Simulation summary

[r²SCAN+rVV10] trigonal Mg3Ge2O5(OH)4 in P31m: mean Bader basin volume (Mg) = 4.6 Å³, mean Bader basin volume (Ge) = 7.8 Å³, mean Bader basin volume (O) = 16.2 Å³, mean Bader basin volume (H) = 2.5 Å³
[DFT (LDA)] tetragonal NbWMn2 in P4/mmm, ordering with P4/mmm symmetry, 33% of pairs unlike (remark: doubtful: it includes the strain energy of another functional's geometry): energy relative to the Fm-3m order = 7.500 meV/atom
[DFT (r2SCAN)] RbSeO2F in P21/m: mean Bader charge (Rb) = 0.91 e, mean Bader charge (Se) = 2.06 e, mean Bader charge (O) = -1.13 e, mean Bader charge (F) = -0.70 e
[DFT (r2SCAN)] tetragonal Ti4In2C in I41/amd: density = 6.29 g/cm³, energy above competing phases = 29 meV/atom, cohesive energy = 4.97 eV/atom, states at Fermi level = 0.41 per eV per atom
[r²SCAN+rVV10] monoclinic C14H19NO in P21: electron density of states mass = 8.6 m_e, effective density of conduction states at 300 K = 6.3e+20 per cm³, distance to the next conduction band = 0.00 eV, hole mass = 11 m_e, hole density of states mass = 7.7 m_e, effective density of valence states at 300 K = 5.4e+20 per cm³
[DFT (r2SCAN)] cubic Ca2RuH6 in Fm-3m, Li_{Ca}, 1 out of 8: lattice constant a = 7.172 Å, mean distance from the doped site to its 12 nearest neighbours = 2.562 Å, change in volume per atom = -0.543 %
[r²SCAN+rVV10] monoclinic C7H6N4NiS2 in P21/c: elastic constant (C46) = -0.1 GPa
[PET-OMat-S (machine-learned potential)] monoclinic Ga3BN3P in Cm: volume = 12.1 Å³ per atom
[r²SCAN+rVV10] orthorhombic KLa2CuS4 in Cmcm: elastic constant (C11) = 101 GPa, elastic constant (C12) = 33.3 GPa, elastic constant (C13) = 25.5 GPa, elastic constant (C22) = 70.0 GPa, elastic constant (C23) = 40.1 GPa, elastic constant (C33) = 89.4 GPa
[DFT (r2SCAN)] La2Y2Pb2C in I4/mmm: states at Fermi level with spin-orbit coupling = 0.07 per eV per atom
[DFT (r2SCAN)] triclinic PrB2O4Cl in P-1, temperature: 600 K: lattice thermal conductivity (a) = 5.1 W/(m K), lattice thermal conductivity (b) = 1.8 W/(m K), lattice thermal conductivity (c) = 1.1 W/(m K)
[r²SCAN+rVV10 and r²SCAN] tetragonal CuInSe2 (copper indium diselenide) in I-42m: strongest infrared line = 185 cm-1, strongest infrared line's intensity = 251 km/mol, total infrared intensity = 442 km/mol, highest polar longitudinal frequency = 306 cm-1
[r²SCAN shifted to the HSE06 gap] cubic yttrium oxyfluoride in F-43m: onset of direct absorption at 10 per μm = 7.61 eV, direct absorption at 589 nm = 0.00 per μm, efficiency of an ideal solar cell 0.5 μm thick by direct absorption = 0.0 %
[DFT-PBEsol] cubic Mo4GaTe4Se4 in F-43m, +0.75% (001) biaxial strain: density = 7.114 g/cm³, mean distance to the nearest neighbour = 2.501 Å, shortest distance from Te to its first shell of neighbours = 2.545 Å, longest distance from Te to its first shell of neighbours = 2.545 Å, strain normal to the (001) plane = -0.874 %
[r²SCAN+rVV10 shifted to the HSE06 gap] triclinic KPtH2Cl8 in P-1: refractive index at long wavelengths = 2.09, electronic permittivity = 4.38, birefringence at long wavelengths = 0.339, birefringence at 589 nm = 0.722, onset of direct absorption at 1 per μm = 1.62 eV
[hybrid DFT (HSE06)] CsKCAs2 in C2/m, 2 + 2 superlattice: calculated band gap = 1.84 eV